Computed values

| formula | symmetry | functional | remark | total magnetic moment [μB/formula unit] |
|---|---|---|---|---|
| FePd<sub>6</sub>Au | P4/mmm | revTPSS | - | 5.08 |
| wallisite (TlPbCuAs2S5) | - | r²SCANh | - | 0.00 |
| indium vanadate | I4<sub>1</sub>/a | DFT-r2SCAN | - | 0.00 |
| Ca2ZrO4 | P21/c | DFT-r2SCAN | - | 0.00 |
| Sr<sub>5</sub>Co<sub>2</sub>Cr<sub>3</sub>O<sub>14</sub> | P1 | PBE+U | another spin order may be lower | 6.0 |
| Mn<sub>3</sub>Pt | P-4m2 | DFT-r2SCAN | - | 0.00 |
| AcInPuO<sub>6</sub> | P-31c | DFT-r2SCAN | - | 2.00 |
| Dy<sub>2</sub>Ir<sub>2</sub>Be | C2/c | DFT-r2SCAN | 4f moments left out | 0.00 |
| Pd3CoPtNi5 | Pm | DFT-PBEsol | another spin order may be lower | 6.31 |
| NbCoAl | Imma | DFT-r2SCAN | - | 1.55 |
| Y<sub>5</sub>In<sub>3</sub> | P6<sub>3</sub>/mcm | DFT-r2SCAN | - | 0.00 |
| Be<sub>6</sub>Mn<sub>2</sub>FeNi<sub>20</sub> | Fm-3m | DFT-PBE | another spin order may be lower | 14.09 |